| Compound | Symmetry | Case | Theory | Remark | Result |
|---|---|---|---|---|---|
| Sr2NiReO6 | I4/m | - | r²SCAN+U | - | Sr-site V_zz -2.25 ×10²¹ V/m²; quadrupole asymmetry parameter for strontium 0.00; magnitude of e²qQ/h at the Sr site 16.6 MHz; highest pure quadrupole resonance frequency of strontium 2.77 MHz; Ni-site V_zz 0.30 ×10²¹ V/m²; quadrupole asymmetry parameter for nickel 0.00 |
| hexagonal ZrO | P-62m | - | r²SCAN with spin–orbit coupling | The undoped crystal's own electrons and holes change the coefficient by 10 μV/K or more up to 10²⁰ per cm³ at 300 K, up to 10²¹ at 600 K and up to 10²¹ at 900 K, and the second set's often at heavier doping and lower temperature too. Those values hang on the overlap, and on giving electrons and holes the same relaxation time. r2SCAN can close a real gap. HSE06 gives these bands no gap | S_undoped(300 K) 9 μV/K; S_undoped(600 K) 7 μV/K; S_undoped(900 K) 2 μV/K |
| cubic Laves phase HoPt2 | - | - | PBE+D3 | - | formation energy from the elements -1.09 eV per atom |
| I41/amd Mg2NF(001) on Fm-3m K2Te(111) | - | - | r²SCAN+rVV10 | - | work of separation (WoS) 0.309 J/m²; closest atomic contact across the interface 2.64 Å; interfacial dipole shift 0.885 eV |
| monoclinic Cl2 I3 N1 Nd4 | C2/m, no. 12 | - | r²SCAN+rVV10 | - | minimum neodymium–nitrogen bond distance d_min 2.45 Å; minimum neodymium–chlorine bond distance d_min 2.81 Å; minimum neodymium–iodine bond distance d_min 3.19 Å |
| hexagonal Au1 Ba4 Pt2 Zn1 | P-6m2, no. 187 | +2.4% equibiaxial strain in (11-20) | WC | - | density of states within about 0.2 eV of the Fermi energy 0.647 states/eV per atom; elastic strain energy 5.231 meV atom⁻¹; average in-plane stress (tensile positive) 0.967 GPa |
| orthorhombic Cu1 Si3 Sr2 | Fmmm, no. 69 | - | r2SCAN | - | formation energy from the elements -0.55 eV per atom |
| tetragonal Cu1 O1 Sc3 | P4/mbm, no. 127 | (100) face, Sc-terminated, with ScCuO beneath | r2SCAN | - | surface energy σ 1.30 J/m² |
| Cu4ScSe4 | I-42m | - | r2SCAN | - | Sc-site V_zz -0.11 ×10²¹ V/m²; quadrupole asymmetry parameter for scandium 0.00; magnitude of e²qQ/h at the Sc site 0.611 MHz; highest pure quadrupole resonance frequency of scandium 0.131 MHz; Se-site V_zz -4.88 ×10²¹ V/m²; quadrupole asymmetry parameter for selenium 0.03 |
| hexagonal Al2 Ir3 La1 | P6/mmm, no. 191 | - | r2SCAN | - | ħω_p 5.49 eV; √⟨v_F²⟩ 5.80 ×10⁵ m/s; product of electrical resistivity ρ and carrier mean free path λ 11.1 ×10⁻¹⁶ Ω m²; lowest plasma frequency ω_p 3.32 eV; max. plasma freq. 8.27 eV; resistivity–mean free path product along the best axis 5.42 ×10⁻¹⁶ Ω m² |
| orthorhombic Co1 Hf1 Si3 | Cmmm, no. 65 | (010) face, d_slab = 10.2 Å | HSE06 | - | computed energy band gap 0.00 eV |
| tetragonal Br4 Cl1 In1 K4 | I4/m, no. 87 | - | PBEsol | - | reciprocal of the direction-averaged inverse hole effective mass 1.075 m₀; alloy formation enthalpy from the I4/m parent compounds K4InBr5 and K4InCl5 4.484 meV atom⁻¹ |